[HSE06] orthorhombic BaSrTa2O7 (Immm): unit-cell volume = 634.0 Å³, number of atoms in the cell = 44, volume per atom = 14.41 Å³
[r2SCAN] orthorhombic Ti2VMoN2 (Imm2): unit-cell volume = 143.1 Å³, number of atoms in the cell = 12
[r2SCAN] rhombohedral Cu2Al3 (R-3m): unit-cell volume (hexagonal axes, 15 atoms) = 208.5 Å³, volume per atom = 13.90 Å³
[r²SCAN+rVV10] orthorhombic KCoUSe3 (Cmcm): unit-cell volume (Z = 4) = 623.8 Å³
[PET-OMAD-S+D3(BJ) (machine-learned potential)] triclinic ordered Hf0.5Ti0.5SSe (P1): unit-cell volume = 118.2 Å³, number of atoms in the cell = 6
[HSE06+D3] tetragonal Tl2CdGeTe4 (I-42m): unit-cell volume (16 atoms) = 473.8 Å³
[r²SCAN+rVV10] CaSn2 (P63mc): unit-cell volume = 182.5 Å³, number of formula units Z = 2
[r2SCAN] orthorhombic MgMn2Au2Sn (Imm2) (remark: not the ground state): unit-cell volume = 228.6 Å³, number of formula units Z = 2